r2SCAN+rVV10 predicts that half-Heusler LuPtSb (F-43m) has a theoretical density of 12.08 g/cm3, a decomposition energy (negative if stable) of -206 meV atom⁻¹ and an E_coh of 5.80 eV atom⁻¹.
DFT-r2SCAN gives ordered PrMg0.5Hg1.5Au2 (R-3m) a theoretical density of 12.23 g/cm3 and a density of states at the Fermi level of 0.62 per eV per atom.
r2SCAN+rVV10 predicts that copper titanate (P4/nmm) has a theoretical density of 4.41 g/cm3, a decomposition energy (negative if stable) of 272 meV atom⁻¹ and an E_coh of 5.59 eV atom⁻¹.
r2SCAN+rVV10 gives TlAlSe2 (I4/mcm) a theoretical density of 6.25 g/cm3, a decomposition energy (negative if stable) of -71 meV atom⁻¹ and an E_coh of 3.75 eV atom⁻¹.
DFT-r2SCAN predicts that DyB2C2 (P4/mbm) has a theoretical density of 6.83 g/cm3, a decomposition energy (negative if stable) of -42 meV atom⁻¹ and a density of states at the Fermi level of 0.18 per eV per atom.
DFT-r2SCAN predicts that Na2AsH (Cmcm) has a theoretical density of 2.33 g/cm3 and a decomposition energy (negative if stable) of -38 meV atom⁻¹.
DFT-r2SCAN gives Cu2ZnSiS4 (Pmn21) a theoretical density of 4.04 g/cm3, a decomposition energy (negative if stable) of -15 meV atom⁻¹ and an E_coh of 3.90 eV atom⁻¹. In experiments on it, the density is 3.94 g/cm³ (orthorhombic).
DFT-r2SCAN predicts that MnPdP (P-62m) has a theoretical density of 7.34 g/cm3, a decomposition energy (negative if stable) of 18 meV atom⁻¹, an E_coh of 4.11 eV atom⁻¹ and a density of states at the Fermi level of 0.30 per eV per atom.